Computed values

Crystal, Space group, Theory, Reflectance (λ = 450 nm) [%], Reflectance (λ = 550 nm) [%], Reflectance (λ = 633 nm) [%], Reflectance (λ = 650 nm) [%]
Ta4Ni2N, Fd-3m, DFT-r2SCAN, 49, 50, 53, 52
TiAu4Al, C2/m, DFT-r2SCAN, 50, 52, 56, 56